Simulation summary

## ZrTi2Fe3 (P4/mmm)
r2SCAN results
saturation magnetisation μ_0M_s: 0.28 T
degree of spin polarisation at the Fermi energy: -31 %

## Ti2Ni (Fd-3m)
r2SCAN results
saturation magnetisation μ_0M_s: 0.071 T
degree of spin polarisation at the Fermi energy: -15 %

## Y4NiGa3 (Pmm2)
r2SCAN results
saturation magnetisation μ_0M_s: 0.023 T
degree of spin polarisation at the Fermi energy: 1 %

## Gd3InN (Pm-3m)
r2SCAN results
saturation magnetisation μ_0M_s: 2.20 T
degree of spin polarisation at the Fermi energy: 55 %

## TiAl5 (P6322)
r2SCAN results
saturation magnetisation μ_0M_s: 0.17 T
degree of spin polarisation at the Fermi energy: -44 %

## Bi2FeSbO8 (Cmmm)
r2SCAN+U results
saturation magnetisation μ_0M_s: 0.31 T
degree of spin polarisation at the Fermi energy: 10 %

## Fe3In2S2 (R-3m)
r2SCAN results
saturation magnetisation μ_0M_s: 0.70 T
degree of spin polarisation at the Fermi energy: -32 %

## Fe2Ni5Pd5 (C2/m)
r2SCAN results
saturation magnetisation μ_0M_s: 0.89 T
degree of spin polarisation at the Fermi energy: -59 %

## Na3NpV2Se6 (C2/m)
r2SCAN results
saturation magnetisation μ_0M_s: 0.34 T
degree of spin polarisation at the Fermi energy: 100 %

## Ta2CrMn (Fm-3m)
r2SCAN results
saturation magnetisation μ_0M_s: 0.15 T
degree of spin polarisation at the Fermi energy: -60 %

## U4Ru7Ge6 (Im-3m)
r2SCAN results
saturation magnetisation μ_0M_s: 0.27 T
degree of spin polarisation at the Fermi energy: 60 %

## Cs2PaSe3 (Cmcm)
r2SCAN+rVV10 results
saturation magnetisation μ_0M_s: 0.048 T

## La3PuO6 (R-3)
r2SCAN+U results
saturation magnetisation μ_0M_s: 0.32 T

## MgCoPt2 (P4/mmm)
r2SCAN results
saturation magnetisation μ_0M_s: 0.50 T

## EuTi(BO3)2 (R-3)
r2SCAN results
saturation magnetisation μ_0M_s: 0.74 T

## W3O8 (Cmmm)
r2SCAN+U results
saturation magnetisation μ_0M_s: 0.18 T
degree of spin polarisation at the Fermi energy: 85 %

## Ba7CoV6O21Cl4 (Cmcm)
r2SCAN+U results
saturation magnetisation μ_0M_s: 0.053 T

## HfTi2Te (Pnma)
r2SCAN results
saturation magnetisation μ_0M_s: 0.003 T
degree of spin polarisation at the Fermi energy: 0.0 %

## MnV2O6 (manganese metavanadate) (C2/m)
r2SCAN+U results
saturation magnetisation μ_0M_s: 0.50 T

## YFe2Ga (Pmma)
r2SCAN results
saturation magnetisation μ_0M_s: 0.73 T
degree of spin polarisation at the Fermi energy: -13 %

## CrB-type ScGa
r2SCAN results
saturation magnetisation μ_0M_s: 0.055 T
degree of spin polarisation at the Fermi energy: 24 %

## CoNi9Al2 (P-1)
r2SCAN results
saturation magnetisation μ_0M_s: 0.51 T
degree of spin polarisation at the Fermi energy: -62 %

## Y2W4Ni3C3 (C2/c)
r2SCAN results
saturation magnetisation μ_0M_s: 0.094 T
degree of spin polarisation at the Fermi energy: -3 %

## Pd2MnIn (Fm-3m)
r2SCAN results
saturation magnetisation μ_0M_s: 0.80 T
degree of spin polarisation at the Fermi energy: -18 %